Simulation summary

crystal & space group & theory & ratio of absorption cross-section to particle volume for a small sphere suspended in water at wavelengths of 400 to 700 nm [μm²/μm³] & ratio of absorption cross-section to particle volume for a small sphere suspended in water at wavelengths of 700 to 1350 nm [μm²/μm³] \\
\hline
RhIn6Ge2 & P-62m & DFT (r2SCAN) & 9.0 & 2.5 \\
chromium aluminum silicide (CrAlSi) & #43 & DFT (r2SCAN) & 9.3 & 4.1 \\
rhodium palladium germanide (Rh3PdGe4) & #6 & DFT (r2SCAN) & 11 & 4.0 \\
LaSc2Ir9 & R-3m & DFT (r2SCAN) & 11 & 2.9 \\